First-principles data

## hexagonal LaNiGe (lanthanum nickel germanide) (P63/mmc, hexagonal), (11-20) surface plane, 4.1 Å film
DFT (r2SCAN) results
mean distance to the closest neighbouring atom: 2.483 Å
film thickness t from the outermost nuclear positions: 2.448 Å
minimum distance between any two atoms: 2.292 Å